Computed values

AuPtRhMn (Pmmm) by r²SCAN => DOS within ~0.4 eV of E_F 0.876 states/eV per atom, highest Γ-point phonon frequency of the simulation cell 210.0 cm⁻¹, highest spin moment of any atom 4.188 μ_B
Ti₂ZrN₄ (Cmcm), C atom occupying a N lattice site (next to 2 Ti and 2 Zr), 1 out of 24 by r²SCAN => DOS within ~0.4 eV of E_F 0.143 states/eV per atom
BaRhSi (P213), -2% biaxial strain in the (110) plane by PBEsol => DOS within ~0.4 eV of E_F 0.691 states/eV per atom, strain energy E_s 4.627 meV atom⁻¹, direction-averaged in-plane stress σ_ip (positive for tension) -1.425 GPa
Sc4ZrTiO2 (P-6m2), 1 + 1 superlattice by PBEsol => DOS within ~0.4 eV of E_F 0.912 states/eV per atom